Computed values

[r2SCAN meta-GGA] ordered MgS0.5Se0.5 (space group P4/mmm, no. 123): volume of the conventional unit cell (4 atoms) = 75.87 Å³
[HSE06 hybrid DFT] K2CaMgP2 (space group P-4m2, no. 115): unit cell volume (Z = 1) = 167.9 Å³
[GGA-PBE] Ba3HfTi2O9 (space group Cmmm): volume of the unit cell = 410.8 Å³, number of atoms in the cell = 30, volume per atom = 13.69 Å³
[GFN1-xTB (tight binding)] CaGa2O4 (space group Fd-3m): volume of the conventional unit cell (Z = 8) = 634.4 Å³, volume per atom = 11.33 Å³
[r2SCAN meta-GGA] CsCuF3 (space group I4/mcm, no. 140): conventional cell volume = 327.0 Å³, number of atoms in the cell = 20, volume per atom = 16.35 Å³
[r²SCAN+rVV10] Ba2InSe4 (space group P21/c): unit-cell volume (56 atoms) = 1768 Å³
[r2SCAN meta-GGA] Pt2CuB (space group Cmcm, no. 63): cell volume = 198.4 Å³, number of formula units Z = 4
[HSE06 hybrid DFT] Ta3Nb2Ag (space group P4/mmm, no. 123): unit cell volume (Z = 1) = 107.8 Å³, volume per atom = 17.96 Å³
[optB88-vdW] BaPtIrGa2 (space group I-4m2, no. 119): cell volume V = 211.0 Å³, number of atoms in the cell = 10
[r²SCAN+U] Ag3NiNbO5 (space group C2/m, no. 12): volume of the conventional unit cell (Z = 4) = 536.4 Å³
[GGA-PBEsol] SrZnHf2O6 (space group P4/mmm, no. 123): cell volume V = 134.3 Å³, number of atoms in the cell = 10, volume per atom = 13.43 Å³
[GGA-PBEsol] AgCu2Sn (space group P3m1, no. 156): unit cell volume (4 atoms) = 65.26 Å³
[r²SCAN+rVV10] Ag2ScCl7 (space group P4/mmm, no. 123): volume of the unit cell (10 atoms) = 266.8 Å³
[r2SCAN meta-GGA] NaYAgScO4 (space group P2_1/m, no. 11): conventional cell volume = 221.8 Å³, number of atoms in the cell = 16, volume per atom = 13.86 Å³
[MACE-MPA-0 (machine-learned potential)] Hf5Si3 (space group P63/mcm): volume of the unit cell = 292.4 Å³, number of formula units Z = 2
[MACE-MPA-0 (machine-learned potential)] V2RhCoGe2 (space group Pmn21): unit cell volume = 165.0 Å³, number of atoms in the cell = 12